Calculated properties

Calculations on VFeRh4Zn2 (P4/mmm) with DFT (r2SCAN) yield a R at λ = 450 nm of 65 %, a R at λ = 550 nm of 61 %, a R at λ = 633 nm of 61 % and a R at λ = 650 nm of 61 %. With DFT (r2SCAN), we obtain for TaNiIrZn (I-4m2, tetragonal) a R at λ = 450 nm of 54 %, a R at λ = 550 nm of 57 %, a R at λ = 633 nm of 55 % and a R at λ = 650 nm of 55 %. With DFT (r2SCAN), we obtain for SrScIn2 (P4/mmm, tetragonal) a R at λ = 450 nm of 51 %, a R at λ = 550 nm of 58 %, a R at λ = 633 nm of 58 % and a R at λ = 650 nm of 58 %. Calculations on Bi2Se (P-3m1, trigonal) with r2SCAN+rVV10 yield a R at λ = 450 nm of 68 %, a R at λ = 550 nm of 68 %, a R at λ = 633 nm of 58 % and a R at λ = 650 nm of 57 %. Calculations on Lu3Pd4 (R-3, rhombohedral) with DFT (r2SCAN) yield a R at λ = 450 nm of 42 %, a R at λ = 550 nm of 45 %, a R at λ = 633 nm of 57 % and a R at λ = 650 nm of 60 %. With DFT (r2SCAN), we obtain for Nb6CrRu (I4/mmm, tetragonal) a R at λ = 450 nm of 58 %, a R at λ = 550 nm of 60 %, a R at λ = 633 nm of 63 % and a R at λ = 650 nm of 63 %. Calculations on Zr4NiRu (I422, tetragonal) with DFT (r2SCAN) yield a R at λ = 450 nm of 55 %, a R at λ = 550 nm of 58 %, a R at λ = 633 nm of 57 % and a R at λ = 650 nm of 57 %. With DFT (r2SCAN), we obtain for Pd5CuP (P4/mmm, tetragonal) a R at λ = 450 nm of 53 %, a R at λ = 550 nm of 53 %, a R at λ = 633 nm of 56 % and a R at λ = 650 nm of 58 %. With DFT (r2SCAN), we obtain for BaPt3GeP (Cmcm, orthorhombic) a R at λ = 450 nm of 47 %, a R at λ = 550 nm of 44 %, a R at λ = 633 nm of 48 % and a R at λ = 650 nm of 48 %. With DFT (r2SCAN), we obtain for LuAg4 (I4/m, tetragonal) a R at λ = 450 nm of 58 %, a R at λ = 550 nm of 65 %, a R at λ = 633 nm of 65 % and a R at λ = 650 nm of 64 %. Calculations on NbBe3 (R-3m) with DFT (r2SCAN) yield a R at λ = 450 nm of 53 %, a R at λ = 550 nm of 52 %, a R at λ = 633 nm of 52 % and a R at λ = 650 nm of 53 %. With DFT (r2SCAN), we obtain for CuZr4Se8 (F-43m, cubic) a R at λ = 450 nm of 30 %, a R at λ = 550 nm of 37 %, a R at λ = 633 nm of 43 % and a R at λ = 650 nm of 43 %. With DFT (r2SCAN), we obtain for Mg6PdCu (I4/mmm, tetragonal) a R at λ = 450 nm of 81 %, a R at λ = 550 nm of 78 %, a R at λ = 633 nm of 78 % and a R at λ = 650 nm of 78 %. With r2SCAN+rVV10, we obtain for La2AsS (R-3m, rhombohedral) a R at λ = 450 nm of 28 %, a R at λ = 550 nm of 26 %, a R at λ = 633 nm of 17 % and a R at λ = 650 nm of 15 %. Calculations on MoRh6Ir2 (C2/m, monoclinic) with DFT (r2SCAN) yield a R at λ = 450 nm of 73 %, a R at λ = 550 nm of 76 %, a R at λ = 633 nm of 77 % and a R at λ = 650 nm of 77 %. With DFT (r2SCAN), we obtain for MnPtSi (P-6m2) a R at λ = 450 nm of 48 %, a R at λ = 550 nm of 49 %, a R at λ = 633 nm of 48 % and a R at λ = 650 nm of 47 %. With DFT (r2SCAN), we obtain for Nb2GeSiSb2 (P-4m2, tetragonal) a R at λ = 450 nm of 55 %, a R at λ = 550 nm of 49 %, a R at λ = 633 nm of 48 % and a R at λ = 650 nm of 48 %. Calculations on La2Pd2Pt (Immm, orthorhombic) with DFT (r2SCAN) yield a R at λ = 450 nm of 40 %, a R at λ = 550 nm of 42 %, a R at λ = 633 nm of 47 % and a R at λ = 650 nm of 47 %. Calculations on Y6SiP2Se3 (C2/m, monoclinic) with DFT (r2SCAN) yield a R at λ = 450 nm of 27 %, a R at λ = 550 nm of 27 %, a R at λ = 633 nm of 28 % and a R at λ = 650 nm of 28 %. With DFT (r2SCAN), we obtain for Zr4Ni (P-1) a R at λ = 450 nm of 55 %, a R at λ = 550 nm of 59 %, a R at λ = 633 nm of 61 % and a R at λ = 650 nm of 61 %. With DFT (r2SCAN), we obtain for RhZn3 (Pmmn, orthorhombic) a R at λ = 450 nm of 51 %, a R at λ = 550 nm of 55 %, a R at λ = 633 nm of 57 % and a R at λ = 650 nm of 57 %. Calculations on skutterudite YOs4P12 with DFT (r2SCAN) yield a R at λ = 450 nm of 40 %, a R at λ = 550 nm of 41 %, a R at λ = 633 nm of 45 % and a R at λ = 650 nm of 46 %. With DFT (r2SCAN), we obtain for AgIn2Ga9 (P4/mmm) a R at λ = 450 nm of 87 %, a R at λ = 550 nm of 88 %, a R at λ = 633 nm of 88 % and a R at λ = 650 nm of 88 %. With r2SCAN+rVV10, we obtain for Y2SiTe (R-3m, rhombohedral) a R at λ = 450 nm of 33 %, a R at λ = 550 nm of 35 %, a R at λ = 633 nm of 39 % and a R at λ = 650 nm of 39 %. Calculations on SrNi6Ga4 (P-6m2, hexagonal) with DFT (r2SCAN) yield a R at λ = 450 nm of 47 %, a R at λ = 550 nm of 55 %, a R at λ = 633 nm of 59 % and a R at λ = 650 nm of 60 %. With DFT (r2SCAN), we obtain for V7Si (I4/mmm) a R at λ = 450 nm of 51 %, a R at λ = 550 nm of 49 %, a R at λ = 633 nm of 49 % and a R at λ = 650 nm of 49 %. Calculations on HfCuSi2 (P4/nmm, tetragonal) with DFT (r2SCAN) yield a R at λ = 450 nm of 50 %, a R at λ = 550 nm of 51 %, a R at λ = 633 nm of 55 % and a R at λ = 650 nm of 56 %. Calculations on BaPdPt2Ga4 (R-3m, rhombohedral) with DFT (r2SCAN) yield a R at λ = 450 nm of 34 %, a R at λ = 550 nm of 61 %, a R at λ = 633 nm of 68 % and a R at λ = 650 nm of 68 %. Calculations on SnTa3S6 (P63/mcm, hexagonal) with DFT (r2SCAN) yield a R at λ = 450 nm of 35 %, a R at λ = 550 nm of 33 %, a R at λ = 633 nm of 37 % and a R at λ = 650 nm of 37 %. Calculations on Y3AgAl3Si2 (P-62m, hexagonal) with DFT (r2SCAN) yield a R at λ = 450 nm of 55 %, a R at λ = 550 nm of 52 %, a R at λ = 633 nm of 55 % and a R at λ = 650 nm of 55 %. With DFT (r2SCAN), we obtain for Cu2Al (P-3m1, trigonal) a R at λ = 450 nm of 55 %, a R at λ = 550 nm of 50 %, a R at λ = 633 nm of 39 % and a R at λ = 650 nm of 43 %. Calculations on CaPt2In2 (P21/m, monoclinic) with DFT (r2SCAN) yield a R at λ = 450 nm of 55 %, a R at λ = 550 nm of 60 %, a R at λ = 633 nm of 62 % and a R at λ = 650 nm of 63 %.